Simulation summary

r2SCAN+rVV10 predicts that Y$_7$InSe$_5$ [Cmcm] has a states at the Fermi level per eV per atom of its element (Y 4d) of 0.88, a states at the Fermi level per eV per atom of its element (In 5s) of 0.019, a states at the Fermi level per eV per atom of its element (In 5p) of 0.20 and a states at the Fermi level per eV per atom of its element (Se 4p) of 0.067.

r2SCAN meta-GGA predicts that Y$_2$IrPt$_3$Ge$_4$ [P$\bar{4}$m2] has a states at the Fermi level per eV per atom of its element (Y 4d) of 0.73, a states at the Fermi level per eV per atom of its element (Ir 5d) of 0.44, a states at the Fermi level per eV per atom of its element (Pt 5d) of 0.23, a states at the Fermi level per eV per atom of its element (Ge 4s) of 0.065 and a states at the Fermi level per eV per atom of its element (Ge 4p) of 0.30.